crystal	space group	theory	result
SnSiO4	P-421m	DFT-PBE	cell volume (12 atoms) 122.4 Å³
cadmium magnesium selenide (CdMgSe2)	P3m1	DFT-PBEsol	unit cell volume 108.9 Å³; number of formula units Z 1
beryllium cadmium mercury sulfide (BeCdHgS3)	P3m1	DFT-r2SCAN	cell volume V 130.6 Å³; number of atoms in the cell 6; volume per atom 21.77 Å³
GaO (gallium monoxide)	Imm2	DFT-PBEsol	cell volume 122.7 Å³; number of atoms in the cell 8